{"compound": "orthorhombic ScGe(111)/hexagonal CdS(101̄0) Schottky contact", "method": "r2SCAN+rVV10 with HSE06 band edges", "remark": "this method failed a lab check: a barrier's change between two metals on one substrate", "n-type Schottky barrier height [eV]": 0.30, "p-type Schottky barrier height [eV]": 1.89}
{"compound": "Cs2Sr2SbP", "space_group": "P4mm", "method": "r2SCAN+rVV10", "average partial charge on cesium by Bader partitioning [e]": 0.68, "average partial charge on strontium by Bader partitioning [e]": 1.35, "average partial charge on antimony by Bader partitioning [e]": -2.00, "average partial charge on phosphorus by Bader partitioning [e]": -2.07}
{"compound": "SnAl₄O₇", "space_group": "Pmn2₁", "system": "N at the O position (N(O)), 4b (0.22, 0.36, 0.17)", "method": "r2SCAN with HSE06 band edges", "remark": "further charges may be stable", "acceptor ionization energy (0/-) [eV]": 2.10, "(0/-) acceptor level below the conduction band [eV]": 2.57}
{"compound": "MnLiNa₂Cl₆", "space_group": "P1", "method": "HSE06 hybrid DFT", "max. abs. magnetic moment per Mn atom (within atomic spheres) [μ_B]": 3.76}
{"compound": "CsCdAuS2", "space_group": "Cmme", "system": "electrons", "method": "r2SCAN + spin-orbit coupling", "largest ratio of power factor to scattering time at 300 K [×10¹⁰ W/(m K² s)]": 7.7, "largest ratio of power factor to scattering time at 600 K [×10¹⁰ W/(m K² s)]": 22, "largest ratio of power factor to scattering time at 900 K [×10¹⁰ W/(m K² s)]": 36}
{"compound": "Pt₃Y₂Ge", "space_group": "R3̄m", "method": "r2SCAN meta-GGA", "bare plasma frequency ωpl [eV]": 4.52, "√⟨v_F²⟩ [×10⁵ m/s]": 6.58, "λ × ρ0 [×10⁻¹⁶ Ω m²]": 17.0, "smallest principal plasma frequency [eV]": 3.44, "maximum Drude plasma frequency [eV]": 6.13, "resistivity–mean free path product along the best axis [×10⁻¹⁶ Ω m²]": 10.1}
{"compound": "Mo₃Te₂Se₄", "space_group": "P6̄m2", "method": "r2SCAN+rVV10", "E above hull [meV/atom]": 37, "cohesive energy [eV/atom]": 4.33, "density [g cm⁻³]": 6.93, "ΔEf with SOC [eV/atom]": -0.563}
{"compound": "sinoite (Si₂N₂O)", "system": "pair made of an interstitial H atom and an interstitial H atom (Hᵢ–Hᵢ)", "method": "HSE06 hybrid DFT", "remark": "the host may rearrange around H_i–H_i(-2)", "(0/2-) transition level above the valence band [eV]": 5.53, "(0/2-) transition level below the conduction band [eV]": 1.08}
{"compound": "VLa₃CaO₈", "space_group": "Cmcm", "method": "r2SCAN shifted to the HSE06 gap", "E_onset (direct absorption, α = 1/μm) [eV]": 4.34, "calculated blueshift of the absorption onset from the bandgap [eV]": 0.39, "E_onset (direct absorption, α = 10/μm) [eV]": 5.08, "linear absorption coefficient (direct transitions, 589 nm) [per μm]": 0.00, "ideal solar cell efficiency for a 0.5 μm thick absorber with direct absorption only [%]": 0.0}
{"compound": "Zr₀.₁₆₆₇Si₀.₁₆₆₇O₀.₆₆₆₇ glass", "system": "Hf at the Zr position (Hf(Zr)), averaged over sites", "method": "HSE06 hybrid DFT", "remark": "this method missed its lab check; a learned potential made the glass; only 1 of 6 sites gave a value", "vertical (Franck–Condon) 0 → +1 transition level above the VBM [eV]": -0.40, "vertical defect level below Ec, charge state 0 to +1 [eV]": 5.89}
{"compound": "Mg6Cu6Zn", "space_group": "P6/mmm", "method": "r2SCAN meta-GGA", "color coordinate L*": 92, "CIELAB red-green coordinate a*": -1, "CIELAB yellow-blue coordinate b*": 1, "chroma C*": 1}
{"compound": "(100)-oriented CuK₂F₄ surface", "space_group": "Cmce", "system": "top layer F, then K", "method": "r2SCAN meta-GGA", "surface energy [J m⁻²]": 0.22}
{"compound": "Sr2AgP", "space_group": "R-3m", "method": "r2SCAN+rVV10", "E above hull [meV/atom]": 147, "cohesive energy [eV/atom]": 3.40, "density [g cm⁻³]": 4.04}
{"compound": "CoMnGe", "space_group": "P6₃mc", "system": "j: 1.2, double counting: fixed, bands: r2scan, kelvin: 600", "method": "r2SCAN+DMFT at 600 K with J = 1.2 eV and a fixed double counting", "relative change in ρ at one-tenth of the assumed scattering rate [%]": 26, "DMFT-calculated S²/ρ in the PM phase at 600 K [μW/(cm K²)]": 0.5, "electronic contribution to the thermal conductivity of the paramagnetic phase at 600 K (DMFT) [W/m·K]": 11.4}
{"compound": "Nb2V2C3", "space_group": "C2/m", "method": "r2SCAN, from the optical spectrum", "Drude plasma energy ħω_p [eV]": 4.20}
{"compound": "Y2NiCu3Ga4", "space_group": "P-4m2", "method": "r2SCAN meta-GGA", "electrical resistivity along the a axis at 300 K [μΩ·cm]": 18, "c-axis resistivity at 300 K [μΩ·cm]": 33}
{"compound": "In₂MnBr₄", "space_group": "Fddd", "method": "r2SCAN+U+rVV10", "E above hull [meV/atom]": 94, "density [g cm⁻³]": 3.98}
{"compound": "AlInCu₂Se₂S₂", "space_group": "C2", "system": "300 K", "method": "r2SCAN meta-GGA", "grain-interior phonon thermal conductivity parallel to a at 100 nm grain size [W/m·K]": 2.4, "grain-interior phonon thermal conductivity parallel to b at 100 nm grain size [W/m·K]": 1.9, "lattice thermal conductivity κL of an individual 100 nm crystallite along the c axis [W/m·K]": 2.3}
{"compound": "amorphous ZrO2", "system": "Lu on Zr's site", "method": "HSE06 hybrid DFT", "remark": "this method failed its lab check; a learned potential made the glass", "standard deviation of the (0/-1) charge transition level above the VBM across sites [eV]": 0.28}
{"compound": "RhGeS", "space_group": "P21", "method": "r2SCAN meta-GGA", "Pugh's ratio B/G": 1.64, "longitudinal speed of sound [km s⁻¹]": 6.08, "shear wave velocity [km s⁻¹]": 3.53, "average sound speed v_avg [km s⁻¹]": 3.92, "Debye temperature [K]": 459, "minimum lattice thermal conductivity [W/m·K]": 1.1}
{"compound": "Sn₃Pt₂Ba₃", "space_group": "Cmcm", "method": "r2SCAN meta-GGA", "mean interband ε″ (800–2500 nm)": 23}
{"compound": "K₂Mn₂C₁₂O₁₂·2H₂O", "space_group": "P2₁/c", "method": "HSE06 hybrid DFT", "calculated smallest direct band-gap energy Eg,dir [eV]": 3.29}
{"compound": "SnTa₄C₂Se", "space_group": "P6̄m2", "method": "MS2", "electronic DOS in a window of about ±0.2 eV centered on the Fermi energy [states/eV per atom]": 0.375}
{"compound": "PtCoTi", "space_group": "Cmcm", "method": "r2SCAN meta-GGA", "largest sphere-integrated spin magnetisation [μ_B]": 1.40}
{"compound": "Zn₂AuYGe", "space_group": "I4mm", "method": "WC", "average volume per atom [Å³ per atom]": 18.4}
{"compound": "Sr₂Te₃O₈", "space_group": "C2/c", "system": "p-type conduction", "method": "r2SCAN + spin-orbit coupling", "remark": "The holes are so heavy that they may hop rather than move in bands, which the calculation assumes", "Seebeck coefficient at 600 K and a carrier concentration of 1e+18 cm⁻³ [uV/K]": 784, "Seebeck coefficient at 600 K and a carrier concentration of 1e+19 cm⁻³ [uV/K]": 586, "Seebeck coefficient at 600 K and a carrier concentration of 1e+20 cm⁻³ [uV/K]": 387, "Seebeck coefficient at 600 K and a carrier concentration of 1e+21 cm⁻³ [uV/K]": 181}
{"compound": "CuGd₂CsSe₃S", "space_group": "Cmcm", "method": "r2SCAN+rVV10", "largest sphere-integrated spin magnetisation [μ_B]": 6.96, "total energy of the lowest non-AM ordering minus that of the lowest AM ordering [meV per magnetic atom]": -3.5}
{"compound": "AlInCu₂Se₄", "space_group": "I4̄", "system": "+1.5% isotropic strain within the (001) plane", "method": "SevenNet-l3i5+D3(BJ) (machine-learned potential)", "average volume per atom [Å³ per atom]": 23.0}
{"compound": "Al₂Te₅", "space_group": "C2/m", "system": "missing Al atom (v(Al)), at the chemical potential limit most favorable to the defect", "method": "r2SCAN+rVV10 with HSE06 band edges", "remark": "further charges may be stable", "E_form (EF at midgap) [eV]": 0.69}
{"compound": "InLiTe₂", "space_group": "P3̄m1", "system": "at 4 GPa", "method": "MACE-MPA-0 (machine-learned potential)", "min. optical phonon freq. at Γ (imag. as negative) [cm⁻¹]": 87.17}
{"compound": "Ta₄Hf₄Si₉As₃SeS₃", "space_group": "P4mm", "method": "r2SCAN meta-GGA", "elastic shear modulus [GPa]": 95, "Young modulus [GPa]": 232}
{"compound": "In₃Ag₂CuLa₃", "space_group": "P6̄2m", "method": "r2SCAN meta-GGA", "absolute value of the nuclear quadrupole coupling constant of indium [MHz]": 125, "highest zero-field quadrupole resonance frequency of the In nuclei [MHz]": 20.7}